First-principles data

With r2SCAN, we obtain for CuPtTa in No. 187 an ε_1 at 633 nm of 9.3 and an imaginary part of the dielectric constant at a wavelength of 633 nm of 17.
With r2SCAN, we obtain for Ni2SeS in No. 35 an ε_1 at 633 nm of -4.6 and an imaginary part of the dielectric constant at a wavelength of 633 nm of 6.7.
Calculations on Y2BaSe3 in No. 164 with r²SCAN+rVV10 yield an ε_1 at 633 nm of -1.6 and an imaginary part of the dielectric constant at a wavelength of 633 nm of 1.3.
With r2SCAN, we obtain for MoTa2Si2 in No. 127 an ε_1 at 633 nm of 0.39 and an imaginary part of the dielectric constant at a wavelength of 633 nm of 20.
With r2SCAN, we obtain for In3RuMgLa in No. 51 an ε_1 at 633 nm of 2.1 and an imaginary part of the dielectric constant at a wavelength of 633 nm of 25.
With r2SCAN, we obtain for Ca4BaSi3 in No. 123 an ε_1 at 633 nm of 11 and an imaginary part of the dielectric constant at a wavelength of 633 nm of 7.9.
Calculations on Mg2Sc in No. 139 with r2SCAN yield an ε_1 at 633 nm of -4.3 and an imaginary part of the dielectric constant at a wavelength of 633 nm of 14.
With r2SCAN, we obtain for La2RhPt7Ge in Amm2 an ε_1 at 633 nm of -6.8 and an imaginary part of the dielectric constant at a wavelength of 633 nm of 24.
With r2SCAN, we obtain for La3Rh2Ge7 in Cmmm an ε_1 at 633 nm of 0.32 and an imaginary part of the dielectric constant at a wavelength of 633 nm of 22.
Calculations on FeMoV2 in No. 123 with r2SCAN yield an ε_1 at 633 nm of 7.9 and an imaginary part of the dielectric constant at a wavelength of 633 nm of 33.
With r2SCAN, we obtain for Ga2CuNiCa in No. 119 an ε_1 at 633 nm of -3.1 and an imaginary part of the dielectric constant at a wavelength of 633 nm of 12.
With r2SCAN, we obtain for Co2ScSiC in No. 63 an ε_1 at 633 nm of 2.1 and an imaginary part of the dielectric constant at a wavelength of 633 nm of 22.
Calculations on YAm2O6 in Immm with r2SCAN yield an ε_1 at 633 nm of 2.0 and an imaginary part of the dielectric constant at a wavelength of 633 nm of 2.9.
With r2SCAN, we obtain for La2Y3Ag3 in Immm an ε_1 at 633 nm of -10 and an imaginary part of the dielectric constant at a wavelength of 633 nm of 15.
With r2SCAN, we obtain for Ti8N5 in No. 115 an ε_1 at 633 nm of -4.3 and an imaginary part of the dielectric constant at a wavelength of 633 nm of 18.
With r2SCAN, we obtain for SrNi4As3 in P4/mmm an ε_1 at 633 nm of -6.9 and an imaginary part of the dielectric constant at a wavelength of 633 nm of 9.8.
With r2SCAN, we obtain for Ga4Zn7Sr3 in No. 12 an ε_1 at 633 nm of -11 and an imaginary part of the dielectric constant at a wavelength of 633 nm of 24.